DFT results

* tetragonal Na₂CrO₄ (space group I-42m): r2SCAN cell volume V (Z = 2) 243.0 Å³
* trigonal SnSi₂Ge₃ (space group P3m1): LDA volume of the unit cell (6 atoms) 137.8 Å³
* tetragonal ScLa₂ (space group I4/mmm): PET-OMat-S (machine-learned potential) unit cell volume (6 atoms) 198.1 Å³
* orthorhombic Mo₂CuRuNi₂Ga₂ (space group C222): r2SCAN unit cell volume (Z = 2) 210.9 Å³, volume per atom 13.18 Å³
* tetragonal Lu₂ZnIn (space group P4/mmm): HSE06 unit-cell volume (Z = 1) 93.15 Å³
* rhombohedral Ra₂AsI (space group R-3m): r2SCAN unit cell volume (hexagonal axes) 554.2 Å³, number of atoms in the cell 12
* hexagonal TaP (space group P-6m2): AM05 unit cell volume 30.79 Å³, number of atoms in the cell 2
* InGaBAlP4 (space group Pm): GFN1-xTB (tight binding) volume of the conventional unit cell (16 atoms) 321.5 Å³, volume per atom 20.10 Å³